HSE run on TaNb5Si4 (P4/m) finished: volume of the unit cell = 156.7 Å³, number of atoms in the cell = 10
r²SCAN run on RbK3Mg2Sb2 (P4mm, tetragonal) finished: volume of the conventional unit cell = 337.1 Å³, number of atoms in the cell = 8